Computed values

1. orthorhombic CuC2N3 [Cmcm, orthorhombic]: rev-vdW-DF2 unit-cell volume 322.0 Å³, number of atoms in the cell 24
2. trigonal Hf2Ge2Te5Se [P3m1, trigonal]: r2SCAN+rVV10 unit cell volume 291.4 Å³, number of formula units Z 1
3. B2 RuAl: PBE0 volume of the unit cell (2 atoms) 26.26 Å³
4. trigonal ordered SnCd0.25Hg0.75S2 [P-3m1, trigonal]: r2SCAN unit cell volume (16 atoms) 422.4 Å³